DFT results

compound, symmetry, system, functional, remark, result
triclinic ordered Hf0.75Zr0.25O2, "P-1, no. 2", hafnium self-interstitial, DD-RSH-CAM, -, (4+/3+) transition level above the valence band 3.99 eV; (4+/3+) transition level below the conduction band 2.59 eV; (3+/2+) triple donor level above the valence band 4.69 eV; (3+/2+) triple donor level below the conduction band 1.88 eV; (2+/+) double donor level above the valence band 4.94 eV; (2+/+) double donor level below the conduction band 1.64 eV
rhombohedral ordered LiTa0.125Nb0.875O3, "R3, no. 146", "fluorine substituting for oxygen, Wyckoff site 9b, x = 0.02, y = 0.67, z = 0.22", r2SCAN with HSE06 band edges, further charges may be stable, (+/0) donor level above the valence band 4.24 eV; (+/0) donor level below the conduction band 0.80 eV
triclinic ordered Ge0.3125Si0.6875, "P1, no. 1", "gallium substituting for germanium, on the 1a site, fractional coordinates 0.49, 0.43, 0.69", r2SCAN with HSE06 band edges, -, (0/-) acceptor level above the valence band 0.03 eV; (0/-) acceptor level below the conduction band 1.05 eV
ScVO2(SeO3)2, P21/c, interstitial O, HSE06, further charges may be stable, (0/2-) transition level above the valence band 3.08 eV; (0/2-) transition level below the conduction band 0.87 eV
monoclinic ordered CuInTe1.5S0.5, "C2, no. 5", indium vacancy, r2SCAN+rVV10 with HSE06 band edges, -, (-/2-) double acceptor level above the valence band 0.34 eV; (-/2-) double acceptor level below the conduction band 0.65 eV; (2-/3-) triple acceptor level above the valence band 0.65 eV; (2-/3-) triple acceptor level below the conduction band 0.34 eV
monoclinic Zn2WO4, "C2/c, no. 15", aluminum substituting for zinc, HSE06, -, (+/0) donor level above the valence band 1.23 eV; (+/0) donor level below the conduction band 0.64 eV
tetragonal CdSiP2 (cadmium silicon phosphide), "I-42d, no. 122", phosphorus-on-silicon antisite defect, r2SCAN with HSE06 band edges, -, (+/0) donor level above the valence band 1.80 eV; (+/0) donor level below the conduction band 0.21 eV; (0/-) acceptor level above the valence band 1.81 eV; (0/-) acceptor level below the conduction band 0.20 eV
hexagonal La3BeAlS7, "P6_3, no. 173", "nitrogen substituting for sulfur, crystallographic site 6c, frac. coords. [0.08, 0.22, 0.55]", DD-RSH-CAM, -, (+/-) transition level above the valence band 1.36 eV; (+/-) transition level below the conduction band 1.97 eV
r-BS, R-3m, F on S's site, r2SCAN+rVV10 with HSE06 band edges, -, (+/0) donor level above the valence band 1.00 eV; (+/0) donor level below the conduction band 1.96 eV; (0/-) acceptor level above the valence band 2.05 eV; (0/-) acceptor level below the conduction band 0.90 eV
Ca2SiSe4, Pnma, interstitial Se, HSE06, -, (2+/+) double donor level above the valence band 0.52 eV; (2+/+) double donor level below the conduction band 2.93 eV; (+/0) donor level above the valence band 0.58 eV; (+/0) donor level below the conduction band 2.87 eV; (0/2-) transition level above the valence band 2.35 eV; (0/2-) transition level below the conduction band 1.10 eV
tetragonal ZnSnSb2 (zinc tin antimonide), "I-42d, no. 122", zinc-on-tin antisite defect, r2SCAN+rVV10 with HSE06 band edges, further charges may be stable, (0/-) acceptor level above the valence band 0.02 eV; (0/-) acceptor level below the conduction band 0.56 eV; (-/2-) double acceptor level above the valence band 0.07 eV; (-/2-) double acceptor level below the conduction band 0.51 eV
cubic Li2MgSi, "P-43m, no. 215", magnesium self-interstitial, HSE06, further charges may be stable, (2+/+) double donor level above the valence band 0.42 eV; (2+/+) double donor level below the conduction band 0.07 eV; (+/0) donor level above the valence band 0.48 eV; (+/0) donor level below the conduction band 0.02 eV